Task: estimate the LDA result for 3R-indium monoselenide.
Answer: cell volume V (hexagonal axes, 12 atoms) 338.5 Å³ and volume per atom 28.21 Å³

Task: estimate the PBEsol result for fcc platinum.
Answer: cell volume 60.09 Å³ and number of atoms in the cell 4

Q: What does r2SCAN give for Ni<sub>2</sub>Ti<sub>3</sub>Cu<sub>3</sub>Al<sub>2</sub> in Pm?
A: The cell volume V is 134.5 Å³ and the number of atoms in the cell is 10.

Q: What does r2SCAN give for SrMg<sub>2</sub>O<sub>3</sub> in C2/m?
A: The unit cell volume (24 atoms) is 304.8 Å³.

Q: What does r2SCAN+rVV10 give for RbGdCdSe<sub>3</sub> in Cmcm?
A: The unit-cell volume is 715.2 Å³ and the number of formula units Z is 4.

Q: What does r2SCAN+U give for Ni<sub>2</sub>FeSbO<sub>6</sub> in R3?
A: The unit cell volume (hexagonal axes) is 314.4 Å³ and the number of formula units Z is 3.

Q: What does RPBE give for Rb2Zn3(SeO3)4 in P21/c?
A: The cell volume V (Z = 4) is 1747 Å³.

Q: What does r2SCAN give for Cs<sub>2</sub>CeBr<sub>6</sub> in P-3m1?
A: The unit cell volume (9 atoms) is 345.3 Å³.

Q: What does r2SCAN+D3(BJ)-ATM give for ZrS<sub>2</sub>Br<sub>2</sub> in P-1?
A: The unit-cell volume (10 atoms) is 266.3 Å³ and the volume per atom is 26.63 Å³.

Q: What does LAK give for face-centered cubic molybdenum?
A: The volume of the unit cell (4 atoms) is 66.45 Å³ and the volume per atom is 16.61 Å³.

Task: estimate the r2SCAN+rVV10 result for CsYTe<sub>2</sub> in R-3m.
Answer: cell volume V (hexagonal axes) 466.7 Å³, number of formula units Z 3 and volume per atom 38.89 Å³

Task: estimate the PBE+D3(BJ) result for Cr<sub>2</sub>O<sub>3</sub>S<sub>3</sub> in Cmm2.
Answer: conventional cell volume 396.1 Å³ and number of formula units Z 2

Q: What does r2SCAN+rVV10 give for Sr<sub>3</sub>MgAs<sub>6</sub>O<sub>18</sub>I<sub>2</sub> in P3?
A: The conventional cell volume is 448.8 Å³, the number of formula units Z is 1 and the volume per atom is 14.96 Å³.

Q: What does PET-OMat-S (machine-learned potential) give for Nb<sub>2</sub>CoNi<sub>3</sub> in Cmmm?
A: The unit cell volume is 156.8 Å³ and the number of atoms in the cell is 12.

Task: estimate the r2SCAN+SOC result for VWTaC<sub>3</sub> in P3m1.
Answer: unit-cell volume 60.99 Å³ and number of formula units Z 1

Q: What does TM give for Sr<sub>2</sub>ZrPbO<sub>6</sub> in Pmna?
A: The volume of the conventional unit cell is 289.1 Å³ and the number of atoms in the cell is 20.

Q: What does r2SCAN+D3(BJ) give for AuCuIn<sub>2</sub>Se<sub>4</sub> in I-4?
A: The conventional cell volume (Z = 2) is 410.1 Å³.

Q: What does PBEsol give for InAu<sub>2</sub>Sb in P-6m2?
A: The unit-cell volume is 89.57 Å³ and the number of formula units Z is 1.

Q: What does r2SCAN+rVV10 give for SnTaSe2 in P-6m2?
A: The volume of the unit cell is 93.04 Å³ and the number of atoms in the cell is 4.

Task: estimate the HSE06 result for Mg<sub>2</sub>PbSnTe<sub>4</sub> in P2/m.
Answer: unit-cell volume (8 atoms) 238.8 Å³ and volume per atom 29.85 Å³

Task: estimate the r2SCAN result for K<sub>5</sub>Ag<sub>8</sub>ScF<sub>32</sub> in P422.
Answer: volume of the conventional unit cell (46 atoms) 720.4 Å³ and volume per atom 15.66 Å³

Q: What does r2SCAN+D4 give for S<sub>8</sub>O (octasulfur monoxide) in P-1?
A: The conventional cell volume is 447.1 Å³, the number of formula units Z is 2 and the volume per atom is 24.84 Å³.

Q: What does PBEsol give for Cs<sub>2</sub>Pb<sub>2</sub>STe<sub>2</sub> in C2/m?
A: The volume of the conventional unit cell (14 atoms) is 595.8 Å³.

Q: What does PET-OMat-S (machine-learned potential) give for PtCd3 in I4/mmm?
A: The unit-cell volume is 153.8 Å³ and the number of atoms in the cell is 8.

Task: estimate the r2SCAN result for Hf<sub>6</sub>Co<sub>5</sub>Ru in Immm.
Answer: conventional cell volume (24 atoms) 386.6 Å³

Task: estimate the PBE result for YInSi<sub>2</sub>O<sub>7</sub> in C2.
Answer: unit cell volume (Z = 2) 282.5 Å³

Q: What does revTPSS give for ThO<sub>2</sub> (thorium dioxide) in Fm-3m?
A: The unit-cell volume (Z = 4) is 175.2 Å³.

Task: estimate the r2SCAN result for SrB<sub>2</sub>O<sub>4</sub> (strontium metaborate) in Pbcn.
Answer: unit cell volume (28 atoms) 344.1 Å³ and volume per atom 12.29 Å³

Q: What does vdW-DF-C09 give for AgH4MoNO4 in I-4?
A: The cell volume V (22 atoms) is 258.4 Å³.

Task: estimate the rVV10 result for Pb4Cd2O4BrCl3 in P1.
Answer: cell volume V (14 atoms) 316.1 Å³

Q: What does MACE-MPA-0+D3(BJ) (machine-learned potential) give for ZrW2O8 in P-3m1?
A: The unit-cell volume (11 atoms) is 194.4 Å³.

Q: What does r2SCAN give for Ce<sub>2</sub>GdSi<sub>6</sub> in P6/mmm?
A: The unit cell volume (9 atoms) is 176.8 Å³.